{"formula": "Y(SO₄)(OH)", "sg": "P2₁/c", "case": "(100) slab, OH-terminated, with O and O beneath", "xc": "r2SCAN", "outward displacement of the outermost H atoms relative to the slab centre [angstrom]": 0.09, "outward displacement of the outermost O atoms relative to the slab centre [angstrom]": 0.08}